{"formula": "Cs₂NiF₅", "sg": "P4/mmm", "xc": "PBE+U", "M_tot [μB per formula unit]": 0.00}